Simulation summary

* Mn3Sn [Pm-3n]: r2SCAN+rVV10 (remark: not the ground state) net magnetisation per formula unit 11.30 μ_B
* potassium sodium aluminum phosphide (K₂NaAlP₂) [Ibam, no. 72]: r2SCAN+rVV10 net magnetic moment 0.00 μB per formula unit
* yttrium palladium silicide (YPd₂Si₂) [I4/mmm, no. 139]: r2SCAN net moment per formula unit 0.00 μB
* ScNbO4 [Cm]: r2SCAN+U net magnetic moment 0.00 μB per formula unit
* zirconium tin selenide (ZrSnSe₃) [Pnma, no. 62]: HSE06+D3 total magnetic moment 0.00 μB/formula unit
* LaBi2ScO6 [P1]: r2SCAN+rVV10 magnetic moment 0.00 μB/formula unit
* zinc chromium sulfide (Zn₂CrS₄) [Ama2, no. 40]: r2SCAN+rVV10 (remark: another spin order may be lower) magnetic moment per formula unit 2.00 μB
* lithium pertechnetate [Fd-3m, no. 227]: r2SCAN total magnetic moment 0.00 μB per formula unit
* Fe-Pd compound Fe₆Pd [C2/m, no. 12]: r2SCAN magnetic moment per formula unit 17.24 μB
* manganese vanadium oxide (MnVO₄) [Pmn2₁, no. 31]: r2SCAN (remark: another spin order may be lower) magnetic moment 4.00 μB per formula unit
* Ti₂Si₂O₇ [C2/m, no. 12]: PBEsol+SOC (remark: other calculations of this phase find no net moment) net magnetic moment 1.98 μB/formula unit
* zirconium beryllium arsenide (ZrBeAs₂) [P3m1, no. 156]: HSE06 total magnetic moment 0.00 μB per formula unit
* calcium antimonide (Ca₁₁Sb₁₀) [I4/mmm, no. 139]: r2SCAN+rVV10 total magnetic moment 0.00 μB/formula unit
* Zn₅Al₆SiO₁₆ [P2/m, no. 10]: HSE06 magnetic moment per formula unit 0.00 μB
* Bi2NiMnO6 [R3]: r2SCAN+U total spin moment 5.0 μB/formula unit
* CuBe3 [P63/mmc]: r2SCAN magnetic moment per formula unit 0.00 μB
* Ti-Co-Ga compound TiCo₆Ga [P4/mmm, no. 123]: r2SCAN total spin moment 7.38 μB per formula unit
* Fe₂GeO₅ [P-1, no. 2]: r2SCAN magnetic moment 0.00 μB per formula unit
* thallium vanadium oxide (Tl₃V₅O₁₄) [P31m, no. 157]: r2SCAN+U+rVV10 magnetic moment 0.00 μB per formula unit
* titanium tantalum oxide (Ti₆Ta₂O) [I4/mmm, no. 139]: r2SCAN net moment per formula unit 1.90 μB
* silver palladium oxide (Ag₂PdO₂) [Immm, no. 71]: r2SCAN+rVV10 net magnetic moment 0.00 μB per formula unit
* Cr-Fe-Ga compound Cr₂FeGa [F-43m, no. 216]: mBEEF (remark: doubtful; another spin order may be lower) net magnetic moment 0.95 μB/formula unit
* barium lanthanum gold germanide (BaLaAu₂Ge₂) [P-3m1, no. 164]: PBE total spin moment per formula unit 0.00 μB
* lithium nickel oxide (Li₂NiO₂) [R-3m, no. 166]: r2SCAN total spin moment 2.0 μB per formula unit
* nickel scandium ruthenium telluride (NiSc₂RuTe₂) [I-42d, no. 122]: r2SCAN+rVV10 net magnetic moment 0.00 μB per formula unit
* CsNi2F6 [Imma]: r2SCAN+U net magnetic moment 5.00 μB/formula unit
* LaMgNiIn3 [Cmcm]: r2SCAN total magnetic moment 0.00 μB/formula unit
* uranium ruthenium palladium carbide (U₂Ru₅PdC₂) [P4/mmm, no. 123]: r2SCAN+rVV10 (remark: the magnetic order is undecided) net magnetic moment 0.00 μB per formula unit
* potassium tin selenide (K₂SnSe₃) [P2₁/c, no. 14]: HSE06 total magnetic moment 0.00 μB/formula unit
* β-As2Te3 [R-3m]: PBE net magnetic moment 0.00 μB per formula unit
* SrAcFeReO₆ [P4/mmm, no. 123]: r2SCAN+U total spin moment 0.00 μB per formula unit
* cesium bismuth sulfide (Cs₂Bi₄S₇) [C2/m, no. 12]: r2SCAN total spin moment per formula unit 0.00 μB